DFT results

crystal & symmetry & method & maximum thickness-shear electromechanical coupling coefficient k² [%] & highest transverse thin-film piezoelectric coefficient e$_{31}$,f [C/m²] & maximum energy harvesting figure of merit [GPa] \\
\hline
CrTa$_3$(PO$_4$)$_6$ & No. 146 & r2SCAN+U and HSE06 & 0.2 & 0.12 & 0.17 \\
cinnabar-type mercury(II) telluride & - & r2SCAN+rVV10 and r2SCAN & 16.1 & 1.26 & 6.1 \\
ZrRhSb & F-43m & r2SCAN & 0.7 & 0.36 & 0.68 \\
Zn$_5$SeS$_4$ & No. 156 & r2SCAN & 0.5 & 0.17 & 0.35 \\
strontium monoaluminate (SrAl$_2$O$_4$) & No. 5 & r2SCAN & 7.2 & 0.46 & 2.0 \\